| formula | space group | functional | result |
|---|---|---|---|
| KAg2PS4 | I-42m | GGA-PBEsol | cell volume V 350.2 Å³; number of atoms in the cell 16 |
| BaCoH7 | Imm2, no. 44 | r²SCAN | volume of the conventional unit cell 189.2 Å³; number of atoms in the cell 18 |
| Hg2SSe | Pmmn, no. 59 | MACE-MPA-0 (machine-learned potential) | cell volume (8 atoms) 186.4 Å³ |
| Li2CdSiSe4 | I-4, no. 82 | PET-OMat-S (machine-learned potential) | unit cell volume (16 atoms) 398.8 Å³ |
| RbKLi2Se2 | P4mm, no. 99 | PBEsol+D3(BJ) | unit cell volume 140.6 Å³; number of atoms in the cell 6 |
| ZrWSn2Se4S4 | P-1, no. 2 | HSE | volume of the conventional unit cell 301.0 Å³; number of atoms in the cell 12 |
| KGdCu2F8 | I422 | r²SCAN+U | cell volume V 332.9 Å³; number of formula units Z 2 |
| BC2N | Pmm2, no. 25 | LDA | volume of the conventional unit cell (4 atoms) 23.09 Å³; volume per atom 5.773 Å³ |
| Ba3Ca | Pm-3m, no. 221 | r²SCAN | cell volume V (4 atoms) 242.7 Å³ |
| Al4P3Bi | R3m, no. 160 | PET-MAD-S 1.6 (machine-learned potential) | unit-cell volume (hexagonal axes) 552.0 Å³; number of atoms in the cell 24 |
| RbAgBr2 | P-3m1 | GGA-PBEsol | unit-cell volume (Z = 1) 119.3 Å³; volume per atom 29.81 Å³ |
| Li2MnInF7 | Imma | PBE+U | unit cell volume (Z = 4) 610.7 Å³ |
| CsB2F7 | P-1, no. 2 | GGA-PBEsol | unit cell volume 354.0 Å³; number of atoms in the cell 20 |
| K2CdSiS4 | I-42m, no. 121 | GGA-PBEsol | unit cell volume (16 atoms) 438.5 Å³; volume per atom 27.41 Å³ |
| WMoS4 | Pm, no. 6 | r²SCAN+rVV10 | volume of the conventional unit cell 108.5 Å³; number of formula units Z 1 |
| CuAlO2 | P3m1, no. 156 | GGA-PBEsol | unit cell volume (Z = 1) 43.76 Å³ |